When MgZn4S5 (space group I-4) is calculated with MACE-MPA-0 (machine-learned potential), the bulk modulus is 68 GPa.
When BiIn2Pd2 (space group P3m1) is calculated with PET-OMat-S (machine-learned potential), the bulk modulus is 76 GPa.
When ZrSiC2 (space group P3m1) is calculated with MACE-MPA-0 (machine-learned potential), the bulk modulus is 145 GPa.
When WMoC (space group R3m) is calculated with PET-OMat-S (machine-learned potential), the bulk modulus is 281 GPa.